Calculations on PbThF6 (P-6) with HSE06 yield a volume of the unit cell of 138.0 Å³ and a number of formula units Z of 1.
Calculations on tetragonal CuHfN2Na (P-4m2, #115) with PBEsol yield a unit cell volume of 75.86 Å³ and a number of formula units Z of 1.